Compound  Space group  System  Functional  Remark  Result
tetragonal Pt5InAs  P4/mmm, #123  holes  r2SCAN + spin-orbit coupling  The undoped crystal's own electrons and holes change the coefficient by 10 μV/K or more up to 10²⁰ per cm³ at 300 K, up to 10²¹ at 600 K and up to 10²¹ at 900 K, and the second set's often at heavier doping and lower temperature too. Those values, of which some even have their sign reversed, hang on the overlap, and on giving electrons and holes the same relaxation time. r2SCAN can close a real gap. HSE06 gives these bands no gap  maximum PF/τ at 300 K 0.36 ×10¹⁰ W/(m K² s); maximum PF/τ at 600 K 0.70 ×10¹⁰ W/(m K² s); maximum PF/τ at 900 K 0.41 ×10¹⁰ W/(m K² s)
tetragonal MgGeP2 (magnesium germanium diphosphide)  I-42d, #122  (103) surface plane  r2SCAN  -  surface energy σ 0.89 J m-2
rhombohedral NiHfF6  R-3, #148  -  r2SCAN+U  -  maximum phonon frequency 655 cm-1; DOS-weighted average phonon frequency ωav 276 cm-1; Debye temperature from the mean phonon frequency 530 K; largest phonon band gap 129 cm-1; vibrational energy at 0 K 51.4 meV/atom; mass-specific isochoric heat capacity at 298 K 0.477 J/(g K)
Ag2ZnBi  P4/mmm  -  r2SCAN  -  calculated energy gap including spin-orbit interaction 0.00 eV